Simulation summary

| crystal | symmetry | case | method | result |
|---|---|---|---|---|
| (011)-oriented C7H6NNaO3S2 surface | P2_12_12_1 | outermost layer H, subsurface O (out of NaCHO2N), CH, O, S (out of CS), a half-occupied layer of C2H4, C (out of CS), C2HO, NaCHON (out of NaCHO2N), C and C2H2S | r2SCAN+rVV10 | shift of the outer H atoms toward the vacuum, relative to the slab midplane -0.02 angstrom |
| (101)-oriented Sc2Pt surface | Pnma | outermost layer Pt, subsurface Sc | DFT-r2SCAN | shift of the outer Pt atoms toward the vacuum, relative to the slab midplane -0.39 angstrom |